We ran r2SCAN meta-GGA on Cs(NH3)NH2 [Pnma, no. 62] and found that its r2SCAN gap without the coupling is 2.81 eV.